{"formula": "RuSi", "sg": "P4/nmm", "xc": "r2SCAN", "unit-cell volume [Å³]": 52.75, "number of formula units Z": 2}
{"formula": "K3OBr", "sg": "P4/mbm", "xc": "SevenNet-0 (machine-learned potential)", "unit-cell volume [Å³]": 294.9, "number of atoms in the cell": 10, "volume per atom [Å³]": 29.49}